Simulation summary

Ba8AuZn2 (C2/m) was studied in r2SCAN, where its heat of formation equals -0.18 eV/atom.
InTi₃N₂ (indium titanium nitride) (P6₃/mmc, No. 194) was studied in r2SCAN, where its heat of formation equals -1.45 eV/atom.
Ba₃FeTiN₄ (barium iron titanium nitride) (P4/nmm, No. 129) was studied in r2SCAN, where its heat of formation equals -0.96 eV/atom.
A random alloy of Er₀.₇₅Gd₀.₂₅VO₄ (I4₁/amd, No. 141) was studied in r2SCAN, where its heat of formation equals -3.30 eV/atom.
Within r2SCAN+rVV10, RbAgNpSe₃ (rubidium silver neptunium selenide) (Cmcm, No. 63) is found to have a heat of formation of -1.32 eV/atom.
Within r2SCAN+rVV10, SbSeCl (Pnma, No. 62) is found to have a heat of formation of -0.66 eV/atom.
tetragonal zircon bismuth vanadate (I4₁/amd, No. 141) was studied in r2SCAN, where its heat of formation equals -2.12 eV/atom.
Within PBEsol, ordered Sn₀.₇₅Si₀.₂₅ (Pmma, No. 51) is found to have a heat of formation of 0.10 eV/atom.
Within PET-MAD-S 1.6+D3(BJ) (machine-learned potential), C3H9ClSi (P21/m) is found to have a heat of formation of -0.36 eV/atom.
Within r2SCAN, BaCu₂S₂ (barium copper sulfide) (Pnma, No. 62) is found to have a heat of formation of -1.12 eV/atom.
Gd₂Mo₃O₁₂ (gadolinium molybdate) (C2/c, No. 15) was studied in r2SCAN, where its heat of formation equals -2.70 eV/atom.
Ag₂NiSnS₄ (silver nickel tin sulfide) (I-4, No. 82) was studied in PBEsol, where its heat of formation equals -0.24 eV/atom.
Within rVV10, C₄H₁₂AgN₂O₆ (C2/c, No. 15) is found to have a heat of formation of -0.63 eV/atom.
AlWO₄ (aluminum tungsten oxide) (Immm, No. 71) was studied in r2SCAN, where its heat of formation equals -2.70 eV/atom.
Within r2SCAN+rVV10, the Ta-Ni-Cd compound TaNi₆Cd (P4/mmm, No. 123) is found to have a heat of formation of -0.15 eV/atom.
Within PBEsol, Ti₂Pt₂GeSi (R3m, No. 160) is found to have a heat of formation of -0.94 eV/atom.
Within HSE06, AgZnVO₄ (silver zinc vanadium oxide) (I-4, No. 82) is found to have a heat of formation of -1.72 eV/atom.
the Pa-Co-Al compound PaCo₂Al (Fm-3m, No. 225) was studied in r2SCAN, where its heat of formation equals -0.28 eV/atom.
the Mg-Ag-In-Ga compound Mg₅AgIn₂Ga₂ (P4/mbm, No. 127) was studied in r2SCAN, where its heat of formation equals -0.09 eV/atom.
CsAgSiTe₃ (Cmme, No. 67) was studied in r2SCAN+rVV10, where its heat of formation equals -0.42 eV/atom.
KMnO₂ (potassium manganese oxide) (P2₁/m, No. 11) was studied in r2SCAN+U, where its heat of formation equals -1.97 eV/atom.
Within PBEsol, Al₅PAs₃Sb (R3m, No. 160) is found to have a heat of formation of -0.37 eV/atom.
Ga₂AlB₂N₅ (Cm, No. 8) was studied in r2SCAN+D3(BJ), where its heat of formation equals -0.89 eV/atom.
Mn23C6 (Fm-3m) was studied in r2SCAN, where its heat of formation equals 0.02 eV/atom.
Ba₂NpAmO₆ (barium neptunium americium oxide) (C2/m, No. 12) was studied in r2SCAN+U, where its heat of formation equals -3.30 eV/atom.
Within HSE06, the Hf-Zr-Mn-Fe compound Hf₂Zr₂MnFe₃ (P4mm, No. 99) ((2,2) superlattice) (remark: doubtful) is found to have a heat of formation of 0.16 eV/atom.
Within MACE-MPA-0 (machine-learned potential), monoclinic tungsten diphosphide is found to have a heat of formation of -0.39 eV/atom.
the Cu-Au-Sn compound CuAu₂Sn₄ (C2/m, No. 12) was studied in r2SCAN, where its heat of formation equals -0.04 eV/atom.
Within PBEsol, La₄SnPTe₂ (P2/m, No. 10) is found to have a heat of formation of -1.41 eV/atom.
Within r2SCAN, Y₃GeO₂ (Immm, No. 71) is found to have a heat of formation of -2.21 eV/atom.
Cu₄ZnW₅O₂₀ (copper zinc tungsten oxide) (P1, No. 1) was studied in r2SCAN+U, where its heat of formation equals -1.81 eV/atom.
Within LDA, BaCa3Pd (I4mm) (remark: doubtful: it includes the strain energy of another functional's geometry) is found to have a heat of formation of -0.27 eV/atom.